At the HSE06+SOC level, hole transport in Ca$_3$ZnO$_4$ (Pmn2$_1$) shows an absolute Seebeck coefficient S(T = 900 K) at doping level N = 1e+18 cm⁻³ of 803 uV/K, an absolute Seebeck coefficient S(T = 900 K) at doping level N = 1e+19 cm⁻³ of 604 uV/K, an absolute Seebeck coefficient S(T = 900 K) at doping level N = 1e+20 cm⁻³ of 405 uV/K and an absolute Seebeck coefficient S(T = 900 K) at doping level N = 1e+21 cm⁻³ of 202 uV/K.
According to r²SCAN, Y$_2$MgCo$_2$ (C2/c) has an Y 4d electron count per atom (filled states) of 2.2, a mean energy of the filled yttrium 4d states measured from the Fermi level of -1.74 eV, a Co 3d electron count per atom (filled states) of 7.9 and a mean energy of the filled cobalt 3d states measured from the Fermi level of -1.91 eV.
According to r²SCAN+U, CaNiP2O7 (P-1) has a formation energy relative to the convex hull of 5 meV per atom and a calculated density of 3.64 g/cm^3.
According to r²SCAN+rVV10, Ba$_2$PdPtBi$_4$ (Amm2) has a minimum palladium–bismuth bond distance d$_{min}$ of 2.72 Å, a minimum platinum–bismuth bond distance d$_{min}$ of 2.73 Å and a minimum barium–bismuth bond distance d$_{min}$ of 3.66 Å.
According to r²SCAN, Ca3Ag4Zn2 (C2/m) has a color coordinate L* of 89, a color coordinate a* of -2, a CIE 1976 b* coordinate of 0.00 and a C*$_{ab}$ of 2.
According to r²SCAN+U, TlCu(SeO4)(OH) (P21/m) has a ⟨V$_{Bader}$⟩(Tl) of 29.8 Å3, a ⟨V$_{Bader}$⟩(Cu) of 9.4 Å3, a ⟨V$_{Bader}$⟩(H) of 1.9 Å3, a ⟨V$_{Bader}$⟩(Se) of 8.2 Å3 and a ⟨V$_{Bader}$⟩(O) of 14.8 Å3.
According to r²SCAN, SrAl2O4 (P63) (at 300 K) has a phonon frequency below which 50% of the heat is carried of 67 1/cm and a phonon frequency below which 90% of the heat is carried of 500 1/cm.
At the r²SCAN+U level, Ca$_2$NiTiO$_6$ (R$\bar{3}$) shows an EFG V$_{zz}$ (Ca) of 2.22 ×10²¹ V/m², an electric field gradient asymmetry η at the calcium nucleus of 0.00, an abs(C$_Q$) for Ca of 2.19 MHz, a highest NQR transition frequency for Ca of 0.470 MHz, an EFG V$_{zz}$ (Ni) of -0.52 ×10²¹ V/m² and an electric field gradient asymmetry η at the nickel nucleus of 0.00.
According to r²SCAN+rVV10, RePd$_2$PtO$_6$ (Cmmm) has an electronic DOS in a window of about ±0.2 eV centered on the Fermi energy of 0.575 states/eV per atom.
According to r²SCAN, Ag$_2$ZnGa$_5$ (C2/m) has a ΔH$_f$ of 0.1 eV per atom.
At the r²SCAN+SOC level, Au$_7$P$_{10}$I (P$\bar{3}$1m) (remark: The undoped crystal's own electrons and holes change the coefficient by 10 μV/K or more up to 10¹⁸ per cm³ at 600 K and up to 10¹⁹ at 900 K, and the second set's often at heavier doping and lower temperature too. Those values, of which some even have their sign reversed, hang on the gap, and on giving electrons and holes the same relaxation time. r2SCAN usually makes a gap too narrow. HSE06 gives these bands a gap of 0.83 eV) shows an undoped Seebeck coefficient at room temperature in the density-of-states scattering model of -921 uV/K, an undoped Seebeck coefficient at 600 K in the density-of-states scattering model of -490 uV/K and an undoped Seebeck coefficient at 900 K in the density-of-states scattering model of -335 uV/K.
According to r²SCAN+rVV10 with HSE06 band edges, GaS on TiNBr (remark: this method failed a lab check: barrier for holes) has a valence band offset E$_v$(bottom layer) − E$_v$(top layer) of -0.135 eV.